Simulation summary

r²SCAN predicts that Sc2In3GaN6 [C2/m] has a mean distance from the Ga site to its 6 nearest neighbours of 2.193 Å.
r2SCAN+rVV10 predicts that RbAgNpCl6 [P-31c] has a site moments (Np) of 2.87 μB.